DFT results

Calculations on orthorhombic NiSbSe in Pmn2_1, orthorhombic with r2SCAN meta-GGA yield a Ni-3d N(EF) per eV per Ni atom of 0.73, a Sb-5s N(EF) per eV per Sb atom of 0.11, a Sb-5p N(EF) per eV per Sb atom of 0.28 and a Se-4p N(EF) per eV per Se atom of 0.34.
With r2SCAN meta-GGA, we obtain for hexagonal Ni4MgB in P6/mmm, hexagonal a Ni-3d N(EF) per eV per Ni atom of 0.72 and a B-2p N(EF) per eV per B atom of 0.18.
Calculations on monoclinic Pd8TiSb2 in C2/m, monoclinic with r2SCAN meta-GGA yield a Ti-3d N(EF) per eV per Ti atom of 0.68, a Pd-4d N(EF) per eV per Pd atom of 0.19, a Sb-5s N(EF) per eV per Sb atom of 0.036 and a Sb-5p N(EF) per eV per Sb atom of 0.37.
With r2SCAN meta-GGA, we obtain for CrNi2Pd in P4/mmm a Cr-3d N(EF) per eV per Cr atom of 0.51, a Ni-3d N(EF) per eV per Ni atom of 0.91 and a Pd-4d N(EF) per eV per Pd atom of 0.46.
With r2SCAN meta-GGA, we obtain for tetragonal Zn2CuHf3 in P4/mmm, tetragonal a Hf-5d N(EF) per eV per Hf atom of 1.23, a Cu-3d N(EF) per eV per Cu atom of 0.31 and a Zn-3d N(EF) per eV per Zn atom of 0.017.
Calculations on ZrTi2Pd9 in P4/mmm with r2SCAN meta-GGA yield a Zr-4d N(EF) per eV per Zr atom of 0.24, a Ti-3d N(EF) per eV per Ti atom of 1.23 and a Pd-4d N(EF) per eV per Pd atom of 0.061.
With r2SCAN meta-GGA, we obtain for SrCu5Ga2 in Immm a Sr-4d N(EF) per eV per Sr atom of 0.56, a Cu-3d N(EF) per eV per Cu atom of 0.11, a Ga-4s N(EF) per eV per Ga atom of 0.061 and a Ga-4p N(EF) per eV per Ga atom of 0.63.
Calculations on Sr2Pd6CuGe in C2/m with r2SCAN meta-GGA yield a Sr-4d N(EF) per eV per Sr atom of 0.19, a Pd-4d N(EF) per eV per Pd atom of 0.19, a Cu-3d N(EF) per eV per Cu atom of 0.10, a Ge-4s N(EF) per eV per Ge atom of 0.055 and a Ge-4p N(EF) per eV per Ge atom of 0.53.